First-principles data

| Crystal | Symmetry | Functional | Remark | Formation energy [eV/atom] |
|---|---|---|---|---|
| HfZrSnTe6 | P312, No. 149 | rVV10 | - | -0.53 |
| La2ScAlO6 | I4/m, No. 87 | DFT (PBEsol) | - | -3.50 |
| Rh3Cu6InSn2 | C2/m | vdW-DF-cx | doubtful: it includes the strain energy of another functional's geometry | -0.18 |
| V2WRh | P4/mmm | HSE06 hybrid DFT | - | -0.25 |
| LiSrAs | Pnma, No. 62 | r2SCAN meta-GGA | - | -1.21 |
| Sr4Sn2Bi5 | P2/m, No. 10 | MACE-MPA-0 (machine-learned potential) | - | -0.60 |
| NdSeS | P21/c, No. 14 | r2SCAN meta-GGA | - | -1.97 |
| L-antimony(III) oxide fluoride | - | rev-vdW-DF2 | - | -1.83 |
| Na2Ba3HgPo2Te2 | R-3m, No. 166 | r²SCAN+rVV10 | - | -1.47 |
| Cs3LiIrO4 | C2/c, No. 15 | r2SCAN meta-GGA | - | -1.48 |
| RbGaS2 | C2/c, No. 15 | r2SCAN meta-GGA | - | -1.25 |
| La2MgAg | P4/mmm, No. 123 | r2SCAN meta-GGA | - | -0.18 |
| Ge2Sn7C3 | Cm | r²SCAN+rVV10 | doubtful: it includes the strain energy of another functional's geometry | 0.58 |
| Pd15CuBeBi7 | P1, No. 1 | r2SCAN meta-GGA | - | -0.21 |
| B2 TmZn | - | r²SCANh | - | -0.40 |
| Rb2Sc2PaS6 | C2/m, No. 12 | r²SCAN+rVV10 | - | -2.00 |